crystal & symmetry & functional & remark & magnetic moment [μB/formula unit] \\
\hline
rhombohedral KAcO₂ & R3̄m & r²SCAN & - & 0.00 \\
ZrAuZn4 & I-4m2 & r²SCAN & - & 0.9 \\
monoclinic NbFe₂As₁₂ & C2/c & GGA-PBE & - & 0.00 \\
tetragonal Mn₂Al₂PbSn & P4mm & LDA & another spin order may be lower & 3.06 \\